Li2 Mg1 S3 Se1 Zr1 (space group Pm, monoclinic) / HSE06 / calculated band gap 1.44 eV
Ge4 Nb3 U2 (space group Pnma, orthorhombic) / r²SCAN / mean Bader charge (U) 1.25 e / mean Bader charge (Nb) 0.79 e / mean Bader charge (Ge) -1.22 e
Al3 In1 N1 Sb3 (space group Pmm2, orthorhombic) / PBEsol / density 5.029 g/cm³ / mean distance to the nearest neighbour 2.443 Å / lattice constant a 4.054 Å / lattice constant b 4.138 Å / lattice constant c 11.32 Å / mean distance from the N site to its 4 nearest neighbours 2.112 Å
A15 V₃Sb (space group Pm-3n, cubic), As-on-Sb substitution, 1 in 8 / vdW-DF-cx / density of states within about 0.4 eV of the Fermi level 0.852 states/eV per atom
CaRhIrAs2 (space group I-4m2) / r²SCAN / field gradient Vzz (As) -1.74 ×10²¹ V/m² / field gradient's asymmetry (As) 0.60 / quadrupole coupling size (As) 13.1 MHz / highest NQR line (As) 6.91 MHz
In2 Mg5 (space group Cmcm, orthorhombic) / r²SCAN / plasma frequency 6.23 eV / rms Fermi velocity 9.70 ×10⁵ m/s / resistivity times mean free path 13.7 ×10⁻¹⁶ Ω m² / lowest plasma frequency 5.14 eV / highest plasma frequency 6.78 eV / resistivity times mean free path along best axis 11.8 ×10⁻¹⁶ Ω m²
Sr2PtZn4Ge3 (space group P-4m2) / r²SCAN / mean Bader basin volume (Sr) 18.6 Å³ / mean Bader basin volume (Pt) 25.1 Å³ / mean Bader basin volume (Zn) 16.0 Å³ / mean Bader basin volume (Ge) 24.2 Å³
Th3Hg2C (space group Pmmn) / PBEsol / logarithmic mean energy of the phonons that couple 8.0 meV / London penetration depth without defects 70 nm / coherence length without defects 622 nm / product of λ and the phonons' mean square energy 127 meV²